Calculated properties

Formula	Space group	Functional	Remark	Energy of formation [eV per atom]	measured
monoclinic Pt$_{5}$Sn	C2/m	r²SCAN	-	-0.23	-
NaCl-type strontium polonide	-	HSE06+D3	-	-1.75	-
Ag7In4Ga	C2/m	r²SCAN	-	-0.01	-
Rb2PbZrSe4	P2/m	r2SCAN+rVV10	-	-1.34	-
tetragonal HfTaAg	P4/nmm	MACE-MPA-0 (machine-learned potential)	-	-0.05	-
Y2PdO4	Pbca	r²SCAN	-	-2.92	-
hexagonal Pa$_{2}$AgAl$_{3}$	P6$_{3}$/mmc	r²SCAN	-	-0.27	-
tetragonal VSeI	I$\bar{4}$m2	r2SCAN+rVV10	-	-0.86	-
monoclinic AuPdIn	C2/m	GGA-PBEsol	-	-0.36	-
triclinic HfZrTiSSe$_{5}$	P1	LAK	doubtful: it includes the strain energy of another functional's geometry	-1.42	-
monoclinic HfO2	P21/c	BLYP	-	-3.61	formation enthalpy -1144.7 kJ/mol (monoclinic, 298 K)
cubic Mg$_{2}$Sc$_{6}$N	Fm$\bar{3}$m	WC	doubtful: it includes the strain energy of another functional's geometry	-0.47	-
MgNiMn₃O₈ (magnesium nickel manganese oxide)	No. 166	r2SCAN+U	-	-1.94	-
triclinic AgBi$_{2}$SbO$_{6}$	P$\bar{1}$	r2SCAN+rVV10	-	-1.30	-
monoclinic Rb$_{2}$HfCl$_{2}$I$_{4}$	C2/m	HSE	-	-1.65	-
monoclinic La$_{4}$ZnAl	C2/m	r²SCAN	-	-0.25	-
tetragonal InAlTe$_{2}$	I4/mcm	HSE	-	-0.48	-
tetragonal Rb$_{2}$TlGaCl$_{6}$	P4/mmm	GGA-PBEsol	-	-1.33	-
orthorhombic HoOsB$_{4}$	Pbam	r²SCAN	-	-0.66	-
ZrNb2Co9	R-3m	r²SCAN	-	-0.07	-
orthorhombic Hf$_{2}$Co$_{2}$Al	Cmmm	r²SCAN	-	-0.33	-
GaNb4S8	F-43m	r2SCAN-L	-	-1.17	-
triclinic HoMnPS	P$\bar{1}$	r2SCAN+rVV10	-	-1.50	-
SrCaLaBiO6	P-4n2	r²SCAN	-	-2.56	-